Calculated properties

r2SCAN+rVV10 run on BiPt2BaSb (space group P2_1/m) finished: color coordinate L* = 72, a* coordinate in CIELAB color space = 6, b* = 9, metric chroma C*ab = 11
HSE06 + SOC run on sylvanite AuAgTe4, hole carriers finished: highest power factor normalised by the relaxation time at 300 K with a Seebeck coefficient of magnitude no less than 100 microvolts per K = 6.3 ×10¹⁰ W/(m K² s)
r2SCAN run on CuTi2Sb3 (space group P-4m2) finished: elastic stiffness C11 = 163 GPa, elastic stiffness C12 = 80.8 GPa, elastic stiffness C13 = 65.1 GPa, elastic stiffness C33 = 162 GPa, elastic stiffness C44 = 47.3 GPa, elastic stiffness C66 = 94.1 GPa
r2SCAN run on monoclinic hafnium dioxide, Ba_Hf–N_O center (remark: the host may rearrange around Ba_Hf–N_O(+3)) finished: (3+/2+) thermodynamic transition level above the valence band edge = 0.55 eV
phonons at Γ and the response to a field (r2SCAN) run on carborundum (SiC) (space group R-3m), temperature: 900, bands: hse06, carriers: holes, doping: 19 finished: zero-frequency dielectric constant ε(0) given to AMSET = 8.1, polar phonon effective energy ħω_eff = 33 meV
HSE06 run on Mg3CaO12 (space group C2) finished: ΔE_mix vs. Aea2 CaO3 and Aea2 MgO3 = -4.441 meV atom⁻¹
r2SCAN run on ErPN2 (space group P2_1/m) finished: principal component of the electric field gradient at the phosphorus site = 3.02 ×10²¹ V/m², EFG asymmetry parameter η at the P site = 0.93
r2SCAN run on Zn2HfO4 (space group C2/m) finished: volume = 12.7 Å^3/atom
the learned potential PET-MAD, at its own relaxed structure and not DFT's run on Ba2C3 (space group C2/m) finished: MLIP-relaxed volume = 20.38 Å^3/atom, MLIP formation energy (MLIP-relaxed structures) = -0.162 eV atom⁻¹, formation energy with respect to competing phases, with relaxations and energies from the same ML interatomic potential = 8 meV atom⁻¹
r2SCAN+DMFT at 600 K run on Ta2TcO7 (space group I-4m2), double counting: following, bands: r2scan, kelvin: 600 finished: DMFT magnetic-ion character of the band-edge states (lesser of the two edge values, 0 if there is no gap or a broad band defines it) = 71 %
the study of a defect (r2SCAN+rVV10, against HSE06's band edges) run on SnMgCu2Te4 (space group I-42m), Ag_i finished: defect formation energy at mid-gap under the most favorable growth conditions = 0.83 eV, interstitial formation energy at mid-gap (elemental reference) = 0.79 eV
PBEsol run on InZnTi4N2 (space group P-6m2) (remark: without LO-TO splitting) finished: highest-frequency Γ mode without LO–TO splitting = 614 cm⁻¹
MACE-MPA-0 (machine-learned potential) run on Ba4SbTe2Cl (space group I4/mmm) finished: stiffness matrix element C44 = 10.77 GPa, Hill-averaged Poisson ratio = 0.238, longitudinal wave velocity of the polycrystalline aggregate = 3.173 km/s, polycrystalline transverse sound velocity = 1.861 km/s, Debye temperature derived from elastic moduli = 175.2 K
r2SCAN + SOC run on Rb2PbCl6 (space group Fm-3m), holes finished: thermopower S with 1e+18 carriers/cm³ at 300 K = 722 μV/K, thermopower S with 1e+19 carriers/cm³ at 300 K = 524 μV/K, thermopower S with 1e+20 carriers/cm³ at 300 K = 327 μV/K, thermopower S with 1e+21 carriers/cm³ at 300 K = 141 μV/K
r2SCAN+rVV10 run on Li4HI5 (space group Cm) finished: hole eff. mass (a direction) = 1.9 mₑ, hole effective mass along the b axis = 1.9 mₑ, hole effective mass mh* normal to the (001) plane = 26 mₑ
HSE06 run on ZnLi2Br2I2 (space group P1), [010] axis strained uniaxially by +2% finished: theoretical minimum direct band gap = 4.545 eV, directional harmonic mean hole mass ⟨1/mh*⟩⁻¹ = 1.253 mₑ, total energy per atom referenced to zero strain = 0.424 meV atom⁻¹, uniaxial stress σ (positive in tension) = 0.215 GPa
r2SCAN run on GaCo4Ge3 (space group R3) finished: cobalt 3d density of states at the Fermi energy per eV per cobalt atom = 0.21, gallium 4s density of states at the Fermi energy per eV per gallium atom = 0.031, gallium 4p density of states at the Fermi energy per eV per gallium atom = 0.10, germanium 4s density of states at the Fermi energy per eV per germanium atom = 0.035, germanium 4p density of states at the Fermi energy per eV per germanium atom = 0.13
r2SCAN+U run on NbCoLaCaO6 (space group Pc) finished: principal component of the electric field gradient at the calcium site = -2.17 ×10²¹ V/m², EFG asymmetry parameter η at the Ca site = 0.25, absolute value of the nuclear quadrupole coupling constant of calcium = 2.15 MHz, highest NQR transition frequency for Ca = 0.457 MHz, principal component of the electric field gradient at the lanthanum site = -10.9 ×10²¹ V/m², EFG asymmetry parameter η at the La site = 0.24
r2SCAN+rVV10 run on BiPdSr (space group Pnma) finished: color coordinate L* = 66, a* coordinate in CIELAB color space = -8, b* = -6, metric chroma C*ab = 10
r2SCAN run on Au13Mg3 (space group P4mm) finished: NN Mg–Au separation = 2.86 angstrom, nearest-neighbour Au–Au distance = 2.88 angstrom
r2SCAN run on In2CuAgS2Te2 (space group C2) finished: electron effective mass m* = 0.06 mₑ
LDA run on AlAg2Ba (space group R-3m) finished: lowest ω_opt(Γ) (< 0 if imaginary) = 65.85 cm⁻¹
r2SCAN run on Zn2Ni3B (space group C2/m) finished: imaginary dielectric function ε2 (interband only) at 3 eV = 10, imaginary dielectric function ε2 (interband only) at 5 eV = 8.4
r2SCAN+rVV10 run on InSbTe3 (space group R3m) finished: elastic stiffness C11 = 66.9 GPa, elastic stiffness C12 = 29.8 GPa, elastic stiffness C13 = 18.5 GPa, elastic stiffness C33 = 31.8 GPa, elastic stiffness C44 = 6.0 GPa, elastic stiffness C14 = 2.0 GPa
r2SCAN run on Nb3W2Mo3 (space group Immm) finished: elastic stiffness C11 = 446 GPa, elastic stiffness C12 = 152 GPa, elastic stiffness C13 = 143 GPa, elastic stiffness C22 = 382 GPa, elastic stiffness C23 = 208 GPa, elastic stiffness C33 = 382 GPa
r2SCAN+rVV10 run on amorphous As45Te55 (remark: a learned potential made the glass) finished: gravimetric density = 5.372 g/cc, modulus of elasticity = 19.3 GPa, mean coordination number (MCN) = 2.50, average bond distance = 2.643 angstrom, formation energy = 0.118 eV atom⁻¹
r2SCAN run on GaY3O6 (space group Cmc2_1) finished: implicit (volume expansion) part of the temperature derivative of the energy gap at 300 K = -0.12 meV/K, thermal-expansion term of the zero-point band-gap renormalisation = -25 meV, lattice-expansion term of the band-gap renormalisation at 300 K = -46 meV
SevenNet-l3i5 (machine-learned potential) run on Ga2Al4P3Sb3 (space group P-4m2), neutral Al vacancy (site 2 of 2), 24-atom cell, from the pure elements finished: E_form = 2.23 eV
r2SCAN+U run on V3BaO8 (space group P2_1/m), (001) surface, top layer O, then O and V finished: surface energy σ = 0.54 J/m²
SCAN run on cubic SrF2 (space group Fm-3m) finished: formation energy from the elements = -4.25 eV atom⁻¹; vs experiment: formation enthalpy = -1216.3 kJ/mol (298 K)
HSE06 run on zincospiroffite (Zn2Te3O8), Te_Zn finished: (2+/0) thermodynamic transition level above the valence band edge = 2.69 eV, (2+/0) thermodynamic transition level below the conduction band edge = 2.07 eV, (0/2-) thermodynamic transition level above the valence band edge = 2.93 eV, (0/2-) thermodynamic transition level below the conduction band edge = 1.82 eV
r2SCAN+rVV10 run on GdRbSiSe4 (space group P2_1) finished: formation energy from the elements = -1.43 eV atom⁻¹